crystal & symmetry & case & theory & ZPL position for electron capture by a center of charge +1 [eV] & Franck–Condon relaxation energy on electron trapping by the +1 charge state [eV] & mean energy of the phonons coupled to electron capture by a center of charge +1 [meV] & lower-bound Huang-Rhys factor for capture of an electron by the defect with charge +1 & classical barrier height E$_b$ for radiationless electron capture at defect charge +1 [eV] & luminescence band maximum for radiative capture of an electron by the defect with charge +1 [eV] \\
\hline
Ga$_2$CuAgSe$_4$ & I$\bar{4}$ & interstitial Se (Se$_\text{i}$) & r2SCAN with HSE06 band edges & 1.04 & 0.19 & 16 & 11.8 & 0.91 & 0.84 \\